Simulation summary

r2SCAN meta-GGA run on Zr3Al2 (P4/mbm, no. 127) finished: cell volume (10 atoms) = 205.3 Å³, volume per atom = 20.53 Å³
GFN1-xTB (tight binding) run on rock salt indium nitride finished: cell volume = 114.6 Å³, number of formula units Z = 4
MACE-MPA-0+D3(BJ) (machine-learned potential) run on Ca2ZrSnO6 (R3m, no. 160) finished: cell volume (hexagonal axes, 30 atoms) = 418.5 Å³, volume per atom = 13.95 Å³
DFT (PBEsol) run on Hf5ZrN6 (P2/m, no. 10) finished: cell volume = 136.8 Å³, number of formula units Z = 1, volume per atom = 11.40 Å³
r2SCAN meta-GGA run on W5B4C (P-4m2, no. 115) finished: cell volume = 104.2 Å³, number of atoms in the cell = 10, volume per atom = 10.42 Å³
PET-OMAD-S (machine-learned potential) run on scandium vanadate (ScVO4) (P2/c, no. 13) finished: cell volume (Z = 2) = 120.5 Å³, volume per atom = 10.04 Å³
GFN1-xTB (tight binding) run on ordered Si0.5Sn0.5 (P63mc, no. 186) finished: cell volume = 110.0 Å³, number of atoms in the cell = 4
r2SCAN+rVV10 run on KI5O13 (C2, no. 5) finished: cell volume (38 atoms) = 593.6 Å³, volume per atom = 15.62 Å³
DFT (PBE) run on CaCO3 (P21/m) finished: cell volume (10 atoms) = 121.3 Å³, volume per atom = 12.13 Å³
r2SCAN meta-GGA run on BaU2TiN5 (Immm) finished: cell volume = 258.1 Å³, number of atoms in the cell = 18
optB88-vdW run on Fe4HfSi3 (P4/mmm, no. 123) finished: cell volume = 93.64 Å³, number of atoms in the cell = 8
r2SCAN meta-GGA run on Y3AsTe2 (I4/mmm) finished: cell volume = 334.6 Å³, number of atoms in the cell = 12
DFT (PBEsol) run on LaIn2 (P63/mmc) finished: cell volume (6 atoms) = 162.4 Å³
r2SCAN meta-GGA run on CaSc3Pd4 (P4/mmm, no. 123) finished: cell volume (8 atoms) = 150.6 Å³
HSE06 hybrid DFT run on Mg2La (Fd-3m, no. 227) finished: cell volume (24 atoms) = 683.2 Å³, volume per atom = 28.47 Å³
PET-OMat-S (machine-learned potential) run on fluorite-type purple plague finished: cell volume (12 atoms) = 221.6 Å³